DFT results

As₂O₃ [No. 160], ε_[11̄00] = -2%, uniaxial | HSE06+D3 | unit-cell edge length a: 5.231 Å | ρ: 3.581 g/cm3 | nearest-neighbor distance averaged over all atoms: 1.788 Å | shortest As–neighbor distance in the first coordination shell: 1.785 Å | distance from arsenic to the furthest atom in its first coordination sphere: 1.794 Å | average transverse strain: 0.683 %; vs measured: unstrained As2O3 (phase not stated): density = 3870 kg/m³, or 3.87 g/cm³